First-principles data

| compound | symmetry | case | theory | remark | result |
|---|---|---|---|---|---|
| Ba1 Ge2 Ni5 | Immm | - | r2SCAN meta-GGA | - | unscreened plasma energy of free electrons 3.37 eV; least unscreened plasma energy over polarisations 2.90 eV; lowest plasmon 12.85 eV; plasmonic quality −ε1/ε2 at 633 nm 0.36; sunlight absorbed by an opaque piece 40 %; daylight through a 10 nm film 29 % |
| Hg1 Mg1 Y1 Zn2 | I-4m2 | - | r²SCAN-L | - | formation energy -0.3 eV/atom |
| B2 TiTc | - | (211)-oriented surface | r2SCAN meta-GGA | - | work function 4.0 eV |
| amorphous Nb₀.₃₁Hf₀.₃La₀.₂₆Y₀.₁₃O₁.₉₆ | - | - | r²SCAN with HSE06's shift | a learned potential made the glass | calculated Tauc gap 4.712 eV; refractive index at 633 nm 2.094 |